a learned potential, harmonic, on a structure that the potential relaxed and DFT didn't predicts that KIr2Te2 (space group I4/mmm, #139) (element: Te) has a frequency of the softest zone-centre optic mode with a machine-learning interatomic potential (negative when imaginary) of 103 cm-1, a highest zone-centre mode wavenumber from an ML force field neglecting LO/TO splitting of 205 cm-1, a minimum phonon frequency over cell-doubling q-points with a machine-learned interatomic potential (negative values denote imaginary frequencies) of 40 cm-1, an imaginary soft-mode frequency from an ML potential (most negative value, 0 if none) of 0 cm-1, a highest phonon wavenumber calculated with a machine-learning force field of 217 cm-1 and a first moment of the normalised phonon DOS from a machine-learned potential of 124 cm-1.